Simulation summary

Formula  Symmetry  Theory  γel [mJ/(mol K²)]
intermetallic Ti2CoZn  P4/mmm, No. 123  PBEsol+DMFT  11.084
intermetallic HfRuRhAl  F-43m, No. 216  PBEsol+DMFT  0.616